Simulation summary

| formula | space group | method | result |
|---|---|---|---|
| PbCl2-type stannous chloride | - | optB88-vdW | unit cell volume 316.6 Å³; number of formula units Z 4; volume per atom 26.38 Å³ |
| Heusler Mn₂VGa | - | PBE0 | volume of the unit cell (Z = 4) 240.3 Å³; volume per atom 15.02 Å³ |
| CsRbCa2P2 | P4mm | r2SCAN | unit-cell volume 204.4 Å³; number of formula units Z 1 |
| dizirconium silicide | P6̄2m, No. 189 | PBEsol | volume of the conventional unit cell (Z = 3) 173.6 Å³ |
| TaW3S6Se2 | P-6m2 | rVV10 | conventional cell volume 235.1 Å³; number of atoms in the cell 12 |
| Ag₃Br₂I | I4/mmm, No. 139 | MACE-MPA-0 (machine-learned potential) | unit-cell volume 318.6 Å³; number of formula units Z 2; volume per atom 26.55 Å³ |
| Ba₃Sr intermetallic | Pmm2, No. 25 | PET-OMAD-S (machine-learned potential) | conventional cell volume 227.8 Å³; number of formula units Z 1 |
| Cs3WSbTe3 | Pnma | r²SCAN+rVV10 | unit cell volume 1436 Å³; number of formula units Z 4 |
| ZnAlAsS | R3m, No. 160 | PBEsol | conventional cell volume (hexagonal axes, 12 atoms) 252.7 Å³ |
| lead titanium oxide Pb₂TiO₄ | Imm2, No. 44 | vdW-DF-cx | cell volume (42 atoms) 645.5 Å³ |
| Ho₃Pt₂Ga₉ intermetallic | Immm, No. 71 | r2SCAN | volume of the conventional unit cell (Z = 2) 505.1 Å³ |
| Li₂InICl₂ | I4̄2m, No. 121 | PBEsol | volume of the unit cell (Z = 4) 616.3 Å³; volume per atom 25.68 Å³ |
| barium cerium uranium oxide Ba₂Ce₂U₃O₁₁ | R3̄m, No. 166 | r²SCAN+U | volume of the unit cell (hexagonal axes, 54 atoms) 860.8 Å³ |
| NbV₂In intermetallic | Fm3̄m, No. 225 | r2SCAN | cell volume V 271.0 Å³; number of atoms in the cell 16 |
| MgBeSiB₅ | Cmce, No. 64 | r2SCAN | unit cell volume (Z = 8) 622.1 Å³ |
| Bi10Te3 | R-3m | HSE06+D3 | unit cell volume (hexagonal axes) 1286 Å³; number of atoms in the cell 39 |
| cobalt indium antimonide Co₂InSb | C2/m, No. 12 | PET-OMAD-S (machine-learned potential) | volume of the conventional unit cell (Z = 4) 255.8 Å³; volume per atom 15.99 Å³ |
| GaB5N3As3 | Cm | GFN1-xTB (tight binding) | unit-cell volume 295.1 Å³; number of formula units Z 2 |
| Rh2O3(II)-type ferric oxide | - | r²SCAN+U+rVV10 | cell volume V (Z = 4) 195.8 Å³ |
| Y₄Si₂O₇S₃ | I4₁/amd, No. 141 | r2SCAN | conventional cell volume 1859 Å³; number of formula units Z 8 |
| tungsten rhenium iron boride W₂ReFeB₃ | Cmcm, No. 63 | r2SCAN | cell volume V (Z = 4) 285.3 Å³ |
| L12 niobium trialuminide | - | r2SCAN | volume of the conventional unit cell (Z = 1) 62.55 Å³; volume per atom 15.64 Å³ |
| Cd₃SiAs₆ | Pnn2, No. 34 | r²SCAN+rVV10 | cell volume V 516.2 Å³; number of atoms in the cell 20; volume per atom 25.81 Å³ |
| cesium copper selenide CsCuSe | Cmcm, No. 63 | MACE-MPA-0 (machine-learned potential) | cell volume V 530.9 Å³; number of formula units Z 4; volume per atom 44.25 Å³ |
| Hf2PtAl2 | P4/mbm | r2SCAN | volume of the conventional unit cell 177.4 Å³; number of formula units Z 2; volume per atom 17.74 Å³ |
| rubidium cobalt oxide Rb₃Co₂O₅ | P2₁/m, No. 11 | r²SCAN+U | conventional cell volume 371.6 Å³; number of formula units Z 2; volume per atom 18.58 Å³ |
| calcium beryllium chromium nitride Ca₂BeCrN₄ | I4̄, No. 82 | r²SCAN+rVV10 | volume of the unit cell (16 atoms) 188.6 Å³ |
| CsO₄Br | F4̄3m, No. 216 | r2SCAN | cell volume V (Z = 4) 538.8 Å³ |
| Fe₃Al₃Sn₂ intermetallic | P1̄, No. 2 | r2SCAN | cell volume V (16 atoms) 249.0 Å³ |
| Cu₂NiSn intermetallic | P4/mmm, No. 123 | MACE-MPA-0 (machine-learned potential) | unit cell volume (Z = 1) 55.42 Å³ |
| Ba₁₆Cu₃₂O₃₁Se | Imm2, No. 44 | HSE06 | unit-cell volume 2728 Å³; number of formula units Z 2 |
| CuAu-ordered InGaP2 | P-4m2 | PET-OMat-S (machine-learned potential) | volume of the unit cell (4 atoms) 94.22 Å³; volume per atom 23.56 Å³ |